{"compound": "Hf2ZrSnN", "space_group": "Cmcm", "method": "PBEsol, quasi-harmonic to first order, at constant pressure", "Cp at room temperature (PBEsol) [J/(mol K)]": 115.0}
{"compound": "Li2MnZr2Br12", "space_group": "P-31m", "method": "PBEsol, quasi-harmonic to first order, at constant pressure, with the electrons' part, if any", "Cp at room temperature (PBEsol) [J/(mol K)]": 428}
{"compound": "DyMg5CuAg3", "space_group": "P4mm", "method": "PBEsol, quasi-harmonic to first order, at constant pressure, with the electrons' part, if any", "Cp at room temperature (PBEsol) [J/(mol K)]": 248}
{"compound": "SrAlSi", "space_group": "P-6m2", "method": "PBEsol, quasi-harmonic to first order, at constant pressure, with the electrons' part, if any", "Cp at room temperature (PBEsol) [J/(mol K)]": 70.2}
{"compound": "Rb2Mo3As3", "space_group": "P-6m2", "method": "PBEsol, quasi-harmonic to first order, at constant pressure, with the electrons' part, if any", "Cp at room temperature (PBEsol) [J/(mol K)]": 196.8}
{"compound": "LiHg2Cd", "space_group": "Cmcm", "method": "PBEsol, quasi-harmonic to first order, at constant pressure", "Cp at room temperature (PBEsol) [J/(mol K)]": 104.0}
{"compound": "Ti5ZnBi3", "space_group": "P63/mcm", "method": "PBEsol, quasi-harmonic to first order, at constant pressure, with the electrons' part, if any", "Cp at room temperature (PBEsol) [J/(mol K)]": 219.6}
{"compound": "Fe4AlB4", "space_group": "Immm", "method": "PBEsol, quasi-harmonic to first order, at constant pressure, with the electrons' part, if any", "Cp at room temperature (PBEsol) [J/(mol K)]": 168.3}
{"compound": "ScZr5", "space_group": "P-62m", "method": "PBEsol, quasi-harmonic to first order, at constant pressure, with the electrons' part, if any", "Cp at room temperature (PBEsol) [J/(mol K)]": 148.2}
{"compound": "TcSiP", "space_group": "C2/m", "method": "PBEsol, quasi-harmonic to first order, at constant pressure", "Cp at room temperature (PBEsol) [J/(mol K)]": 63.0}
{"compound": "zinc-blende ZnS", "space_group": "F-43m", "method": "PBEsol, quasi-harmonic to first order, at constant pressure, with the electrons' part, if any", "Cp at room temperature (PBEsol) [J/(mol K)]": 45.2, "experiment": "heat capacity = 11 cal/(mol K) (sphalerite, 298 K)"}
{"compound": "LaTcPO", "space_group": "P4/nmm", "method": "PBEsol, quasi-harmonic to first order, at constant pressure", "Cp at room temperature (PBEsol) [J/(mol K)]": 89.2}